DFT results

compound, symmetry, system, theory, remark, result
La2SiO5 (lanthanum monosilicate), C2/c, hole transport, HSE06+SOC, -, thermopower at 600 K for a doping level of 1e+18 cm⁻³ 705 uV/K; thermopower at 600 K for a doping level of 1e+19 cm⁻³ 507 uV/K; thermopower at 600 K for a doping level of 1e+20 cm⁻³ 309 uV/K; thermopower at 600 K for a doping level of 1e+21 cm⁻³ 113 uV/K
Ag4CdSi2S7, Cc, electrons, HSE06+SOC, -, thermopower at 600 K for a doping level of 1e+18 cm⁻³ -403 uV/K; thermopower at 600 K for a doping level of 1e+19 cm⁻³ -213 uV/K; thermopower at 600 K for a doping level of 1e+20 cm⁻³ -71 uV/K
Ca2MgAl2Si3O12, P1, holes, r2SCAN+SOC, "The holes are so heavy that they may hop rather than move in bands, which the calculation assumes", thermopower at 600 K for a doping level of 1e+18 cm⁻³ 847 uV/K; thermopower at 600 K for a doping level of 1e+19 cm⁻³ 648 uV/K; thermopower at 600 K for a doping level of 1e+20 cm⁻³ 450 uV/K; thermopower at 600 K for a doping level of 1e+21 cm⁻³ 250 uV/K
Bi4O4Se3, Amm2, holes, r2SCAN+SOC, "The undoped crystal's own electrons and holes change the coefficient by 10 μV/K or more up to 10¹⁹ per cm³ at 600 K and up to 10¹⁹ at 900 K, and the second set's often at heavier doping and lower temperature too. Those values hang on the gap, and on giving electrons and holes the same relaxation time. r2SCAN usually makes a gap too narrow. HSE06 gives these bands a gap of 0.71 eV", thermopower at 600 K for a doping level of 1e+18 cm⁻³ 231 uV/K; thermopower at 600 K for a doping level of 1e+19 cm⁻³ 356 uV/K; thermopower at 600 K for a doping level of 1e+20 cm⁻³ 182 uV/K; thermopower at 600 K for a doping level of 1e+21 cm⁻³ 27 uV/K
hexagonal dilithium peroxide, P63/mmc, electrons in the conduction band, r2SCAN+SOC, -, thermopower at 600 K for a doping level of 1e+18 cm⁻³ -628 uV/K; thermopower at 600 K for a doping level of 1e+19 cm⁻³ -431 uV/K; thermopower at 600 K for a doping level of 1e+20 cm⁻³ -239 uV/K; thermopower at 600 K for a doping level of 1e+21 cm⁻³ -88 uV/K
Ca5Si3, I4/mcm, electrons in the conduction band, HSE06+SOC, -, thermopower at 600 K for a doping level of 1e+18 cm⁻³ -10 uV/K; thermopower at 600 K for a doping level of 1e+19 cm⁻³ -11 uV/K; thermopower at 600 K for a doping level of 1e+20 cm⁻³ -27 uV/K; thermopower at 600 K for a doping level of 1e+21 cm⁻³ -43 uV/K
Cu4HfTe4, I-42m, hole transport, r2SCAN+SOC, "The undoped crystal's own electrons and holes change the coefficient by 10 μV/K or more up to 10¹⁸ per cm³ at 900 K, and the second set's often at heavier doping and lower temperature too. Those values hang on the gap, and on giving electrons and holes the same relaxation time. r2SCAN usually makes a gap too narrow. HSE06 gives these bands a gap of 1.88 eV", thermopower at 600 K for a doping level of 1e+18 cm⁻³ 651 uV/K; thermopower at 600 K for a doping level of 1e+19 cm⁻³ 454 uV/K; thermopower at 600 K for a doping level of 1e+20 cm⁻³ 269 uV/K; thermopower at 600 K for a doping level of 1e+21 cm⁻³ 127 uV/K
Ag3Sc(AsO4)2, C2/m, electrons, HSE06+SOC, -, thermopower at 600 K for a doping level of 1e+18 cm⁻³ -465 uV/K; thermopower at 600 K for a doping level of 1e+19 cm⁻³ -270 uV/K; thermopower at 600 K for a doping level of 1e+20 cm⁻³ -104 uV/K
bazirite (barium zirconium trisilicate), -, electrons in the conduction band, r2SCAN+SOC, -, thermopower at 600 K for a doping level of 1e+18 cm⁻³ -740 uV/K; thermopower at 600 K for a doping level of 1e+19 cm⁻³ -542 uV/K; thermopower at 600 K for a doping level of 1e+20 cm⁻³ -343 uV/K; thermopower at 600 K for a doping level of 1e+21 cm⁻³ -144 uV/K
LiH2PO4 (monolithium phosphate), Pna21, electrons in the conduction band, r2SCAN+SOC, -, thermopower at 600 K for a doping level of 1e+18 cm⁻³ -508 uV/K; thermopower at 600 K for a doping level of 1e+19 cm⁻³ -312 uV/K; thermopower at 600 K for a doping level of 1e+20 cm⁻³ -134 uV/K
CaMg3O4, Cmmm, hole transport, HSE06+SOC, -, thermopower at 600 K for a doping level of 1e+18 cm⁻³ 734 uV/K; thermopower at 600 K for a doping level of 1e+19 cm⁻³ 537 uV/K; thermopower at 600 K for a doping level of 1e+20 cm⁻³ 344 uV/K; thermopower at 600 K for a doping level of 1e+21 cm⁻³ 178 uV/K
CsAgBr2, Cmcm, holes, r2SCAN+SOC, -, thermopower at 600 K for a doping level of 1e+18 cm⁻³ 722 uV/K; thermopower at 600 K for a doping level of 1e+19 cm⁻³ 523 uV/K; thermopower at 600 K for a doping level of 1e+20 cm⁻³ 325 uV/K; thermopower at 600 K for a doping level of 1e+21 cm⁻³ 129 uV/K
Sr3AlSb3, Cmce, electrons in the conduction band, r2SCAN+SOC, "The undoped crystal's own electrons and holes change the coefficient by 10 μV/K or more up to 10¹⁹ per cm³ at 900 K, and the second set's often at heavier doping and lower temperature too. Those values hang on the gap, and on giving electrons and holes the same relaxation time. r2SCAN usually makes a gap too narrow. HSE06 gives these bands a gap of 0.83 eV", thermopower at 600 K for a doping level of 1e+18 cm⁻³ -503 uV/K; thermopower at 600 K for a doping level of 1e+19 cm⁻³ -315 uV/K; thermopower at 600 K for a doping level of 1e+20 cm⁻³ -156 uV/K; thermopower at 600 K for a doping level of 1e+21 cm⁻³ -59 uV/K
SnBS3, P21/c, hole transport, HSE06+SOC, -, thermopower at 600 K for a doping level of 1e+18 cm⁻³ 732 uV/K; thermopower at 600 K for a doping level of 1e+19 cm⁻³ 534 uV/K; thermopower at 600 K for a doping level of 1e+20 cm⁻³ 337 uV/K; thermopower at 600 K for a doping level of 1e+21 cm⁻³ 146 uV/K
NaNbSe2, P63/mmc, electrons, HSE06+SOC, -, thermopower at 600 K for a doping level of 1e+18 cm⁻³ -678 uV/K; thermopower at 600 K for a doping level of 1e+19 cm⁻³ -480 uV/K; thermopower at 600 K for a doping level of 1e+20 cm⁻³ -286 uV/K; thermopower at 600 K for a doping level of 1e+21 cm⁻³ -114 uV/K
PbSnTe2, R-3m, hole transport, r2SCAN+SOC, "The undoped crystal's own electrons and holes change the coefficient by 10 μV/K or more up to 10¹⁸ per cm³ at 300 K, up to 10¹⁹ at 600 K and up to 10²⁰ at 900 K, and the second set's often at heavier doping and lower temperature too. Those values hang on the gap, and on giving electrons and holes the same relaxation time. r2SCAN usually makes a gap too narrow. HSE06 gives these bands a gap of 0.06 eV", thermopower at 600 K for a doping level of 1e+18 cm⁻³ 60 uV/K; thermopower at 600 K for a doping level of 1e+19 cm⁻³ 202 uV/K; thermopower at 600 K for a doping level of 1e+20 cm⁻³ 195 uV/K; thermopower at 600 K for a doping level of 1e+21 cm⁻³ 79 uV/K
3R-MoSeS, R3m, holes, r2SCAN+SOC, "The undoped crystal's own electrons and holes change the coefficient by 10 μV/K or more up to 10¹⁸ per cm³ at 900 K, and the second set's often at heavier doping and lower temperature too. Those values hang on the gap, and on giving electrons and holes the same relaxation time. r2SCAN usually makes a gap too narrow. HSE06 gives these bands a gap of 1.33 eV", thermopower at 600 K for a doping level of 1e+18 cm⁻³ 560 uV/K; thermopower at 600 K for a doping level of 1e+19 cm⁻³ 363 uV/K; thermopower at 600 K for a doping level of 1e+20 cm⁻³ 177 uV/K; thermopower at 600 K for a doping level of 1e+21 cm⁻³ 54 uV/K
CuTaS3, Pnma, electrons in the conduction band, r2SCAN+SOC, "The undoped crystal's own electrons and holes change the coefficient by 10 μV/K or more up to 10¹⁹ per cm³ at 600 K and up to 10²⁰ at 900 K, and the second set's often at heavier doping and lower temperature too. Those values hang on the gap, and on giving electrons and holes the same relaxation time. r2SCAN usually makes a gap too narrow", thermopower at 600 K for a doping level of 1e+18 cm⁻³ -292 uV/K; thermopower at 600 K for a doping level of 1e+19 cm⁻³ -482 uV/K; thermopower at 600 K for a doping level of 1e+20 cm⁻³ -298 uV/K; thermopower at 600 K for a doping level of 1e+21 cm⁻³ -113 uV/K
ordered Mg0.25Hg0.75S, P-43m, hole transport, r2SCAN+SOC, "The undoped crystal's own electrons and holes change the coefficient by 10 μV/K or more up to 10¹⁹ per cm³ at 900 K, and the second set's often at heavier doping and lower temperature too. Those values hang on the gap, and on giving electrons and holes the same relaxation time. r2SCAN usually makes a gap too narrow. HSE06 gives these bands a gap of 1.36 eV", thermopower at 600 K for a doping level of 1e+18 cm⁻³ 706 uV/K; thermopower at 600 K for a doping level of 1e+19 cm⁻³ 511 uV/K; thermopower at 600 K for a doping level of 1e+20 cm⁻³ 315 uV/K; thermopower at 600 K for a doping level of 1e+21 cm⁻³ 135 uV/K
Te2Se, P63mc, hole transport, r2SCAN+SOC, "The undoped crystal's own electrons and holes change the coefficient by 10 μV/K or more up to 10¹⁹ per cm³ at 600 K and up to 10²⁰ at 900 K, and the second set's often at heavier doping and lower temperature too. Those values, of which some even have their sign reversed, hang on the gap, and on giving electrons and holes the same relaxation time. r2SCAN usually makes a gap too narrow. HSE06 gives these bands a gap of 0.41 eV", thermopower at 600 K for a doping level of 1e+18 cm⁻³ 30 uV/K; thermopower at 600 K for a doping level of 1e+19 cm⁻³ 392 uV/K; thermopower at 600 K for a doping level of 1e+20 cm⁻³ 316 uV/K; thermopower at 600 K for a doping level of 1e+21 cm⁻³ 134 uV/K
Cs3(B12H12)Br, R-3m, hole transport, HSE06+SOC, -, thermopower at 600 K for a doping level of 1e+18 cm⁻³ 761 uV/K; thermopower at 600 K for a doping level of 1e+19 cm⁻³ 563 uV/K; thermopower at 600 K for a doping level of 1e+20 cm⁻³ 364 uV/K; thermopower at 600 K for a doping level of 1e+21 cm⁻³ 164 uV/K
MgCN2 (magnesium carbodiimide), R-3m, electrons in the conduction band, r2SCAN+SOC, -, thermopower at 600 K for a doping level of 1e+18 cm⁻³ -687 uV/K; thermopower at 600 K for a doping level of 1e+19 cm⁻³ -489 uV/K; thermopower at 600 K for a doping level of 1e+20 cm⁻³ -293 uV/K; thermopower at 600 K for a doping level of 1e+21 cm⁻³ -119 uV/K
Sr2MoO5, P1, hole transport, r2SCAN+SOC, "The holes are so heavy that they may hop rather than move in bands, which the calculation assumes", thermopower at 600 K for a doping level of 1e+18 cm⁻³ 825 uV/K; thermopower at 600 K for a doping level of 1e+19 cm⁻³ 626 uV/K; thermopower at 600 K for a doping level of 1e+20 cm⁻³ 428 uV/K; thermopower at 600 K for a doping level of 1e+21 cm⁻³ 228 uV/K
KCu2NbS4, Ama2, electrons, HSE06+SOC, -, thermopower at 600 K for a doping level of 1e+18 cm⁻³ -752 uV/K; thermopower at 600 K for a doping level of 1e+19 cm⁻³ -553 uV/K; thermopower at 600 K for a doping level of 1e+20 cm⁻³ -355 uV/K; thermopower at 600 K for a doping level of 1e+21 cm⁻³ -156 uV/K
SnGe2O6, C2/c, hole transport, r2SCAN+SOC, -, thermopower at 600 K for a doping level of 1e+18 cm⁻³ 772 uV/K; thermopower at 600 K for a doping level of 1e+19 cm⁻³ 574 uV/K; thermopower at 600 K for a doping level of 1e+20 cm⁻³ 377 uV/K; thermopower at 600 K for a doping level of 1e+21 cm⁻³ 188 uV/K
3R-MoTe2, R3m, holes, HSE06+SOC, -, thermopower at 600 K for a doping level of 1e+18 cm⁻³ 670 uV/K; thermopower at 600 K for a doping level of 1e+19 cm⁻³ 472 uV/K; thermopower at 600 K for a doping level of 1e+20 cm⁻³ 276 uV/K; thermopower at 600 K for a doping level of 1e+21 cm⁻³ 109 uV/K
CaSnS2F, P4/nmm, hole transport, r2SCAN+SOC, "The undoped crystal's own electrons and holes change the coefficient by 10 μV/K or more up to 10²¹ per cm³ at 300 K, up to 10²¹ at 600 K and up to 10²¹ at 900 K, and the second set's often at heavier doping and lower temperature too. Those values, of which some even have their sign reversed, hang on the overlap, and on giving electrons and holes the same relaxation time. r2SCAN can close a real gap", thermopower at 600 K for a doping level of 1e+18 cm⁻³ -6 uV/K; thermopower at 600 K for a doping level of 1e+19 cm⁻³ -6 uV/K; thermopower at 600 K for a doping level of 1e+20 cm⁻³ -6 uV/K; thermopower at 600 K for a doping level of 1e+21 cm⁻³ -8 uV/K
LiNO3·3H2O, Cmcm, hole transport, r2SCAN+SOC, "The holes are so heavy that they may hop rather than move in bands, which the calculation assumes", thermopower at 600 K for a doping level of 1e+18 cm⁻³ 812 uV/K; thermopower at 600 K for a doping level of 1e+19 cm⁻³ 614 uV/K; thermopower at 600 K for a doping level of 1e+20 cm⁻³ 416 uV/K; thermopower at 600 K for a doping level of 1e+21 cm⁻³ 214 uV/K
zincblende zinc monosulfide, F-43m, electrons in the conduction band, HSE06+SOC, -, thermopower at 600 K for a doping level of 1e+18 cm⁻³ -380 uV/K; thermopower at 600 K for a doping level of 1e+20 cm⁻³ -61 uV/K
HoCuGe, P63/mmc, hole transport, HSE06, -, thermopower at 600 K for a doping level of 1e+18 cm⁻³ -23 uV/K; thermopower at 600 K for a doping level of 1e+19 cm⁻³ -23 uV/K; thermopower at 600 K for a doping level of 1e+20 cm⁻³ -22 uV/K; thermopower at 600 K for a doping level of 1e+21 cm⁻³ -13 uV/K
WMo3Te2Se6, P3m1, electrons in the conduction band, r2SCAN+SOC, "The undoped crystal's own electrons and holes change the coefficient by 10 μV/K or more up to 10¹⁸ per cm³ at 600 K and up to 10¹⁹ at 900 K, and the second set's often at heavier doping and lower temperature too. Those values hang on the gap, and on giving electrons and holes the same relaxation time. r2SCAN usually makes a gap too narrow. HSE06 gives these bands a gap of 0.83 eV", thermopower at 600 K for a doping level of 1e+18 cm⁻³ -427 uV/K; thermopower at 600 K for a doping level of 1e+19 cm⁻³ -434 uV/K; thermopower at 600 K for a doping level of 1e+20 cm⁻³ -247 uV/K; thermopower at 600 K for a doping level of 1e+21 cm⁻³ -104 uV/K
Ba2BiSbO6, R-3, electrons, HSE06+SOC, -, thermopower at 600 K for a doping level of 1e+18 cm⁻³ -578 uV/K; thermopower at 600 K for a doping level of 1e+19 cm⁻³ -382 uV/K; thermopower at 600 K for a doping level of 1e+20 cm⁻³ -200 uV/K; thermopower at 600 K for a doping level of 1e+21 cm⁻³ -76 uV/K